DFT results

VFe4Co (space group P4/mmm) by r2SCAN -> energy above hull 20 meV/atom, cohesive energy 4.81 eV/atom, states at Fermi level 0.50 per eV per atom, unenhanced Sommerfeld coefficient 7.08 mJ/(mol K²), density 7.78 g/cm³
Ti6SnBi2 (space group P-62m) by r2SCAN -> energy above hull 99 meV/atom, cohesive energy 4.19 eV/atom, states at Fermi level 0.38 per eV per atom, unenhanced Sommerfeld coefficient 8.10 mJ/(mol K²), density 7.67 g/cm³, formation energy with spin-orbit coupling -0.174 eV/atom
O3PbRu (space group Pnma), at 4 GPa by PBEsol+DMFT -> electronic heat capacity coefficient γ 21.100 mJ/(mol K²)
Al4C4Zr (space group P-3m1) by hybrid HSE06, quasi-harmonic to first order, at constant pressure, with the electrons' part, if any -> heat capacity at constant pressure at 300 K by HSE06 153.9 J/(mol K)
PtS6V2 (space group C2/m) by PBEsol+DMFT -> electronic heat capacity coefficient γ 5.058 mJ/(mol K²)
Au6In2Y (space group C2/m) by r2SCAN -> energy above hull 70 meV/atom, cohesive energy 3.67 eV/atom, states at Fermi level 0.33 per eV per atom, unenhanced Sommerfeld coefficient 6.93 mJ/(mol K²), density 14.09 g/cm³, formation energy with spin-orbit coupling -0.400 eV/atom
Ga4RhSc5 (space group P4/mmm), (1 1 0) face, 4.7 Å film by PBEsol+DMFT -> electronic heat capacity coefficient γ 25.31 mJ/(mol K²)
BaCu2P2Yb (space group P-3m1) by r2SCAN -> energy above hull 0.0 meV/atom, cohesive energy 4.08 eV/atom, states at Fermi level 0.70 per eV per atom, unenhanced Sommerfeld coefficient 9.96 mJ/(mol K²), density 6.84 g/cm³, formation energy with spin-orbit coupling -0.977 eV/atom
Al2AuPt9 (space group P4/mmm) by r2SCAN -> energy above hull 38 meV/atom, cohesive energy 5.60 eV/atom, states at Fermi level 0.88 per eV per atom, unenhanced Sommerfeld coefficient 24.8 mJ/(mol K²), density 18.4 g/cm³, formation energy with spin-orbit coupling -0.436 eV/atom
Ca8GaIn2 (space group C2/m) by r2SCAN -> energy above hull 3 meV/atom, cohesive energy 2.60 eV/atom, states at Fermi level 0.27 per eV per atom, unenhanced Sommerfeld coefficient 6.9 mJ/(mol K²), density 2.87 g/cm³
langasite-type Ga5HfLa3O14 by r2SCAN -> vibrational entropy (50 K) 44 J/(mol K), vibrational entropy (100 K) 143 J/(mol K), vibrational entropy (200 K) 338 J/(mol K), vibrational entropy (298 K) 499 J/(mol K), vibrational entropy (600 K) 846 J/(mol K), vibrational entropy (1000 K) 1127 J/(mol K)
O6Si2Ti (space group C2/c) by r2SCAN -> isochoric heat capacity (50 K) 12.6 J/(mol K), isochoric heat capacity (100 K) 45.0 J/(mol K), isochoric heat capacity (200 K) 103.5 J/(mol K), isochoric heat capacity (298 K) 140.4 J/(mol K), isochoric heat capacity (600 K) 192.6 J/(mol K), isochoric heat capacity (1000 K) 211.5 J/(mol K)
AgCo6P4 (space group P-6m2) by r2SCAN -> energy above hull 56 meV/atom, cohesive energy 4.45 eV/atom, states at Fermi level 0.21 per eV per atom, unenhanced Sommerfeld coefficient 5.5 mJ/(mol K²), density 7.88 g/cm³
CoFeSc4 (space group P4/mmm) by PBEsol+DMFT -> electronic heat capacity coefficient γ 15.636 mJ/(mol K²)
Ba2La2ZnW2O12 (space group R-3) by r2SCAN -> isochoric heat capacity (50 K) 91 J/(mol K), isochoric heat capacity (100 K) 198 J/(mol K), isochoric heat capacity (200 K) 319 J/(mol K), isochoric heat capacity (298 K) 380 J/(mol K), isochoric heat capacity (600 K) 445 J/(mol K), isochoric heat capacity (1000 K) 464 J/(mol K)
KO7Rb12 (space group R-3) by r²SCAN+rVV10 -> energy above hull 119 meV/atom, cohesive energy 2.56 eV/atom, states at Fermi level 0.50 per eV per atom, unenhanced Sommerfeld coefficient 23.4 mJ/(mol K²), density 3.30 g/cm³
CoGaNi2 (space group P4/mmm), -3% uniaxial strain along [001], other dimensions held by PBEsol+DMFT -> electronic heat capacity coefficient γ 67.84 mJ/(mol K²)
AgMg2Pd (space group P4/mmm) by r2SCAN -> lowest optical phonon at the zone centre (negative if imaginary) 99.62 cm⁻¹, mean linear thermal expansion coefficient at 300 K 17.74 10⁻⁶/K, mean Grüneisen parameter at 300 K 1.919, heat capacity at constant pressure at 300 K 97.52 J/(mol K), entropy at 298.15 K 141.72 J/(mol K)
BaRh2B2 (space group I4/mmm) by r2SCAN -> specific heat at 300 K 0.288 J/(g K), electrons part of heat capacity 1.0 J/(mol K)
GaGeS glass (atomic ratio Ga:Ge:S = 14:11:75) by r²SCAN+rVV10 (remark: a learned potential made the glass) -> vibrational entropy at 300 K 3.73 k_B per atom, zero-point energy 42.2 meV/atom
Al3FeRu2 (space group P4/mmm) by r2SCAN -> energy above hull 62 meV/atom, cohesive energy 5.25 eV/atom, states at Fermi level 0.32 per eV per atom, unenhanced Sommerfeld coefficient 4.56 mJ/(mol K²), density 7.10 g/cm³
CaGe4Ir4Y (space group P4/mmm) by r2SCAN -> energy above hull 9 meV/atom, cohesive energy 5.80 eV/atom, states at Fermi level 0.31 per eV per atom, unenhanced Sommerfeld coefficient 7.4 mJ/(mol K²), density 11.14 g/cm³, formation energy with spin-orbit coupling -0.760 eV/atom
PdSn4 with 2/4 of the Pd sublattice occupied by Co by r2SCAN -> volume change on forming from the elements -5.92 %, heat of formation -0.134 eV/atom, energy above competing phases -0.0052 eV/atom
CrCo3 (space group Pm-3m) by PBEsol+DMFT -> electronic heat capacity coefficient γ 20.752 mJ/(mol K²)